1. CuGaSeS (I2₁2₁2₁), 600 K: r2SCAN median free path (heat carriers) 68 nm, median speed (heat carriers) 2.5 km/s, median lifetime (heat carriers) 25 ps